magnesium nickel oxide (MgNi4O8) (R-3m, rhombohedral), temperature: 300, mass of: O, mass: 32.0 by Boltzmann equation in r2SCAN+U, with O's mass set to 32 (remark: without scattering by spins) → mean lattice thermal conductivity at 300 K by the Boltzmann equation in r2SCAN+U, with one element's mass changed 23.81 W/(m K), lattice thermal conductivity in its best direction at 300 K by the Boltzmann equation in r2SCAN+U, with one element's mass changed 32.21 W/(m K), lattice thermal conductivity in its worst direction at 300 K by the Boltzmann equation in r2SCAN+U, with one element's mass changed 7.03 W/(m K), ratio of the best direction's lattice thermal conductivity to the worst's at 300 K by the Boltzmann equation in r2SCAN+U, with one element's mass changed 4.58, mean lattice thermal conductivity with one isotope of each element at 300 K by the Boltzmann equation in r2SCAN+U, with one element's mass changed 24.58 W/(m K), lattice thermal conductivity along a at 300 K by the Boltzmann equation in r2SCAN+U, with one element's mass changed 32.21 W/(m K)